1. Zn3Mg2S4Se [Imm2]: DD-RSH-CAM calculated Eg 4.07 eV
2. MnMoNbTa(110) surface [P4mm], 6.6 Å thick film: HISS calculated Eg 0.00 eV
3. HfTa2W2B4C3 [P-6m2]: PBEsol calculated Eg 0.00 eV
4. AlCl5 [Cm]: HSE06 calculated Eg 3.28 eV
5. TiCo2Al, (100) film, about 9 Å thick (on the ordered crystal's own axes): HSE06 calculated Eg 0.00 eV
6. DyLuCu2O2Se2 [P4mm]: HSE06 (remark: 4f levels left out) calculated Eg 2.28 eV
7. AlMgCsF6 [Imma]: r²SCAN calculated Eg 8.06 eV
8. Sm5As2O10Cl [C2/m]: HSE06 (remark: 4f levels left out) calculated Eg 4.54 eV